DFT results

GGA-PBEsol gives trigonal Nb₆WC₂N₅ (#156) a unit cell volume (Z = 1) of 150.0 Å³.
HSE gives trigonal V₂TiSiC₄ (#156) a conventional cell volume of 90.72 Å³ and a number of formula units Z of 1.
PET-OMat-S (machine-learned potential) gives Sc2MnSe4 (Fd-3m) a cell volume V of 1386 Å³, a number of formula units Z of 8 and a volume per atom of 24.75 Å³.
PET-MAD-S 1.6 (machine-learned potential) gives tetragonal Cu₂GePAs (#99) a unit cell volume (Z = 1) of 86.15 Å³.